We ran PET-MAD-S 1.6 (machine-learned potential) on Nb5Pt3 [Cmmm, no. 65] (remark: doubtful: it relaxed to a cell whose proportions differ from the given one's by over 8%) and found that its conventional cell volume is 269.8 Å³, its number of atoms in the cell is 16 and its volume per atom is 16.86 Å³.
When NaTaNb12O33 [Pmmm] is calculated with DFT (r2SCAN), the conventional cell volume (47 atoms) is 719.6 Å³.
When InSbS3 [Cm, no. 8] is calculated with DFT-LDA, the conventional cell volume (10 atoms) is 225.1 Å³.
We ran MACE-MPA-0 (machine-learned potential) on Ir8Pt [I4/mmm, no. 139] and found that its conventional cell volume is 260.0 Å³ and its number of formula units Z is 2.
We ran DFT (PBE) on B2 CoAl [Pm-3m, no. 221] and found that its conventional cell volume (2 atoms) is 23.32 Å³ and its volume per atom is 11.66 Å³.
When fluorite-type SrCl2 [Fm-3m, no. 225] is calculated with PET-MAD-S 1.6 (machine-learned potential), the conventional cell volume (12 atoms) is 341.4 Å³.
When PdPtSbSn [P3m1, no. 156] is calculated with PET-OMAD-S (machine-learned potential), the conventional cell volume is 80.41 Å³ and the number of formula units Z is 1.
We ran r²SCAN+rVV10 on CaIn2Cl4 [C2/m, no. 12] and found that its conventional cell volume (14 atoms) is 418.7 Å³.